Computed values

Compound; Space group; System; Theory; Mean ε_trans [%]
CdSnAsSb; R3m, #160; +4.5% [0001] uniaxial strain; r²SCAN; -0.630